{"formula": "Bi2ZnZrO6", "sg": "#7", "xc": "r2SCAN+rVV10", "unit cell volume [Å³]": 292.2, "number of formula units Z": 2, "volume per atom [Å³]": 14.61}
{"formula": "Heusler VCo2Sn", "xc": "HSE", "unit cell volume (16 atoms) [Å³]": 215.8}
{"formula": "Na2Pb2Te3", "sg": "#166", "xc": "r²SCAN", "unit cell volume (hexagonal axes) [Å³]": 703.1, "number of atoms in the cell": 21}
{"formula": "NbWTi2O8", "sg": "#21", "xc": "MACE-MPA-0 (machine-learned potential)", "remark": "doubtful: it relaxed to a cell whose proportions differ from the given one's by over 8%", "unit cell volume (24 atoms) [Å³]": 305.0}
{"formula": "ScTlGeI6", "sg": "#149", "xc": "r²SCAN", "unit cell volume [Å³]": 378.0, "number of atoms in the cell": 9}
{"formula": "RhIr2", "sg": "I4/mmm", "xc": "HSE", "unit cell volume (6 atoms) [Å³]": 82.87}
{"formula": "SrLaAg2Sb2", "sg": "#164", "xc": "GGA-PBEsol", "unit cell volume [Å³]": 160.4, "number of formula units Z": 1}
{"formula": "HfW2Mo3C6", "sg": "#156", "xc": "MACE-MPA-0 (machine-learned potential)", "unit cell volume [Å³]": 128.1, "number of atoms in the cell": 12}
{"formula": "SrLaZn2Si2", "sg": "#164", "xc": "GGA-PBEsol", "unit cell volume [Å³]": 134.5, "number of formula units Z": 1}
{"formula": "CdI2-type RhTe2", "xc": "MACE-MPA-0 (machine-learned potential)", "unit cell volume (Z = 1) [Å³]": 75.95}
{"formula": "Ti2Ru6C", "sg": "#225", "xc": "GGA-PBEsol", "unit cell volume [Å³]": 468.2, "number of formula units Z": 4}
{"formula": "I-Cu2WS4", "xc": "r2SCAN+rVV10", "unit cell volume [Å³]": 293.9, "number of atoms in the cell": 14}